{"formula": "monoclinic As4Ni2Rh2Ti3", "sg": "Pm", "xc": "DFT-r2SCAN", "E_above_hull [meV atom⁻¹]": 69, "crystal binding energy relative to isolated atoms [eV/atom]": 4.93, "N(E_F) [per eV per atom]": 0.71, "unenhanced Sommerfeld coefficient γ [mJ/(mol K²)]": 18.5, "density [g/cm3]": 7.58}
{"formula": "orthorhombic Al2GaNi", "sg": "Pnma", "xc": "r²SCAN, quasi-harmonic to first order, at constant pressure, with the electrons' part, if any", "heat capacity at constant pressure at 300 K (r2SCAN) [J/(mol K)]": 92.8}
{"formula": "monoclinic Ag5BiS6", "sg": "C2/m", "xc": "DFT-r2SCAN", "E_above_hull [meV atom⁻¹]": 70, "crystal binding energy relative to isolated atoms [eV/atom]": 2.97, "N(E_F) [per eV per atom]": 0.44, "unenhanced Sommerfeld coefficient γ [mJ/(mol K²)]": 12.4, "density [g/cm3]": 6.41, "E_form (SOC) [eV/atom]": -0.080}
{"formula": "orthorhombic Ba2N5PW", "sg": "Pnma", "xc": "PET-MAD, harmonic, on a structure that the potential relaxed and DFT didn't", "upper edge divided by lower edge of the lowest-frequency gap in the phonon spectrum computed with a machine-learning force field (1 without a gap)": 1.05, "zero-point energy from a machine-learned potential [meV atom⁻¹]": 72.8, "MLIP vibrational entropy S_vib at 298 K [J/(mol K)]": 202.5}
{"formula": "Ni3In2Se2", "sg": "R-3m", "xc": "PBEsol+DMFT", "linear specific heat coefficient γ [mJ/(mol K²)]": 10.535}
{"formula": "orthorhombic Pt2RuY5", "sg": "Pbam", "xc": "DFT-r2SCAN", "E_above_hull [meV atom⁻¹]": 13, "crystal binding energy relative to isolated atoms [eV/atom]": 5.61, "N(E_F) [per eV per atom]": 0.58, "unenhanced Sommerfeld coefficient γ [mJ/(mol K²)]": 10.96, "density [g/cm3]": 7.96, "E_form (SOC) [eV/atom]": -0.812}
{"formula": "Mn3C", "sg": "Pnma", "xc": "PBEsol+DMFT", "linear specific heat coefficient γ [mJ/(mol K²)]": 15.540}
{"formula": "cubic PdTa3", "sg": "Pm-3n", "xc": "PBEsol+DMFT", "linear specific heat coefficient γ [mJ/(mol K²)]": 7.840}
{"formula": "HfSnS3", "sg": "Pnma", "xc": "r²SCAN+rVV10", "phonon contribution to the entropy (T = 50 K) [J/(mol K)]": 25.5, "phonon contribution to the entropy (T = 100 K) [J/(mol K)]": 62.0, "phonon contribution to the entropy (T = 200 K) [J/(mol K)]": 123.5, "phonon contribution to the entropy (T = 298 K) [J/(mol K)]": 167.5, "phonon contribution to the entropy (T = 600 K) [J/(mol K)]": 250.5, "phonon contribution to the entropy (T = 1000 K) [J/(mol K)]": 313.5}
{"formula": "orthorhombic PtSi3Sr2", "sg": "Fmmm", "xc": "DFT-r2SCAN", "E_above_hull [meV atom⁻¹]": 0.0, "crystal binding energy relative to isolated atoms [eV/atom]": 4.70, "N(E_F) [per eV per atom]": 0.35, "unenhanced Sommerfeld coefficient γ [mJ/(mol K²)]": 5.04, "density [g/cm3]": 5.45, "E_form (SOC) [eV/atom]": -0.810}
{"formula": "trigonal AuCoCu", "sg": "P3m1", "xc": "PBEsol+DMFT", "linear specific heat coefficient γ [mJ/(mol K²)]": 91.92}
{"formula": "a-Ti0.6Pb0.4Ox", "xc": "r²SCAN+rVV10", "remark": "a learned potential made the glass", "vibrational entropy (300 K) [k_B per atom]": 2.84, "zero point energy E_ZP [meV atom⁻¹]": 62.9}
{"formula": "monoclinic C3Ga3Hf4Ti2", "sg": "C2/c", "xc": "DFT-r2SCAN", "E_above_hull [meV atom⁻¹]": 20, "crystal binding energy relative to isolated atoms [eV/atom]": 6.36, "N(E_F) [per eV per atom]": 0.31, "unenhanced Sommerfeld coefficient γ [mJ/(mol K²)]": 8.8, "density [g/cm3]": 9.56, "E_form (SOC) [eV/atom]": -0.844}
{"formula": "tetragonal Co9Nb2W", "sg": "P4/mmm", "xc": "DFT-r2SCAN", "E_above_hull [meV atom⁻¹]": 82, "crystal binding energy relative to isolated atoms [eV/atom]": 5.24, "N(E_F) [per eV per atom]": 0.45, "unenhanced Sommerfeld coefficient γ [mJ/(mol K²)]": 12.8, "density [g/cm3]": 10.66, "E_form (SOC) [eV/atom]": 0.039}
{"formula": "Ca2Au3In4Si2", "sg": "Cmmm", "xc": "DFT-r2SCAN", "E_above_hull [meV atom⁻¹]": 39, "crystal binding energy relative to isolated atoms [eV/atom]": 3.53, "N(E_F) [per eV per atom]": 0.35, "unenhanced Sommerfeld coefficient γ [mJ/(mol K²)]": 9.0, "density [g/cm3]": 7.87, "E_form (SOC) [eV/atom]": -0.514}
{"formula": "tetragonal Zn3Zr4", "sg": "I4/mmm", "xc": "DFT-r2SCAN", "E_above_hull [meV atom⁻¹]": 97, "crystal binding energy relative to isolated atoms [eV/atom]": 4.06, "N(E_F) [per eV per atom]": 0.74, "unenhanced Sommerfeld coefficient γ [mJ/(mol K²)]": 12.25, "density [g/cm3]": 6.87}
{"formula": "CrB-type SiY", "sg": "Cmcm", "xc": "DFT-r2SCAN", "specific heat c at T = 300 K [kJ/(kg K)]": 0.401, "electronic heat capacity [J/(mol K)]": 0.6}
{"formula": "filled beta-Mn-type Mo3NPd2", "xc": "DFT-r2SCAN", "phonon contribution to the entropy (T = 50 K) [J/(mol K)]": 9.6, "phonon contribution to the entropy (T = 100 K) [J/(mol K)]": 45.0, "phonon contribution to the entropy (T = 200 K) [J/(mol K)]": 112.8, "phonon contribution to the entropy (T = 298 K) [J/(mol K)]": 163.2, "phonon contribution to the entropy (T = 600 K) [J/(mol K)]": 261.0, "phonon contribution to the entropy (T = 1000 K) [J/(mol K)]": 336.0}
{"formula": "TiFeAs", "sg": "P-62m", "xc": "PBEsol+DMFT", "linear specific heat coefficient γ [mJ/(mol K²)]": 12.432}
{"formula": "rhombohedral CuFe2Rh3S8", "sg": "R3m", "xc": "DFT-r2SCAN", "constant-volume heat capacity (Cv, 50 K) [J/(mol K)]": 53, "constant-volume heat capacity (Cv, 100 K) [J/(mol K)]": 154, "constant-volume heat capacity (Cv, 200 K) [J/(mol K)]": 269, "constant-volume heat capacity (Cv, 298 K) [J/(mol K)]": 308, "constant-volume heat capacity (Cv, 600 K) [J/(mol K)]": 339, "constant-volume heat capacity (Cv, 1000 K) [J/(mol K)]": 346}
{"formula": "orthorhombic In3Zn", "sg": "Pnma", "xc": "DFT-r2SCAN", "crystal binding energy relative to isolated atoms [eV/atom]": 2.13, "N(E_F) [per eV per atom]": 0.42, "unenhanced Sommerfeld coefficient γ [mJ/(mol K²)]": 3.96, "density [g/cm3]": 7.21}
{"formula": "NiRh4Ir", "sg": "C2/c", "xc": "DFT-r2SCAN", "E_above_hull [meV atom⁻¹]": 46, "crystal binding energy relative to isolated atoms [eV/atom]": 5.56, "N(E_F) [per eV per atom]": 1.22, "unenhanced Sommerfeld coefficient γ [mJ/(mol K²)]": 17.28, "density [g/cm3]": 13.65, "E_form (SOC) [eV/atom]": 0.024}
{"formula": "wurtzite BP", "sg": "P63mc", "experiment": "BP (cubic, F-43m): standard entropy 6.4 cal/(mol K) (298 K); BP (zincblende, F-43m): linear thermal expansion coefficient 3.65 10⁻⁶/K, heat capacity 7.5 cal/(mol K)", "xc": "PET-OMAD-S (machine-learned potential)", "isotropically averaged linear thermal expansion coefficient (TEC) at 300 K [10⁻⁶/K]": 2.340, "Grüneisen constant γ at 300 K": 0.528, "heat capacity at constant pressure (300 K) [J/(mol K)]": 30.22, "entropy at 298.15 K [J/(mol K)]": 21.68}
{"formula": "orthorhombic RhSbSc", "sg": "Pnma", "xc": "DFT-r2SCAN", "E_above_hull [meV atom⁻¹]": 61, "crystal binding energy relative to isolated atoms [eV/atom]": 4.99, "N(E_F) [per eV per atom]": 0.43, "unenhanced Sommerfeld coefficient γ [mJ/(mol K²)]": 3.03, "density [g/cm3]": 7.77, "E_form (SOC) [eV/atom]": -0.985}